DFT results

Q: What does PET-OMat-S (machine-learned potential) give for hexagonal Li₄Sr in No. 194?
A: The volume of the unit cell (30 atoms) is 819.1 Å³ and the volume per atom is 27.30 Å³.

Task: estimate the r2SCAN result for triclinic HfTa₁₅O₃₅ in No. 1.
Answer: unit cell volume (51 atoms) 655.9 Å³ and volume per atom 12.86 Å³

Q: What does r2SCAN give for tetragonal In₂Ga₂AlSb₅ in No. 119?
A: The cell volume (20 atoms) is 628.1 Å³.

Q: What does PBE give for α-Sn in Fd-3m?
A: The cell volume is 292.1 Å³, the number of atoms in the cell is 8 and the volume per atom is 36.52 Å³.

Task: estimate the PET-OMat-S (machine-learned potential) result for tetragonal CdZnSSe in No. 115.
Answer: unit cell volume 198.2 Å³, number of atoms in the cell 8 and volume per atom 24.77 Å³

Task: estimate the r2SCAN result for tetragonal HfTiCu in No. 129.
Answer: cell volume V (Z = 2) 101.0 Å³

Q: What does PBEsol give for hexagonal Sr₄PdCuZn₂ in No. 187?
A: The volume of the conventional unit cell (8 atoms) is 255.4 Å³.

Task: estimate the r2SCAN+U result for K2NiF5 in Immm.
Answer: cell volume (Z = 2) 294.1 Å³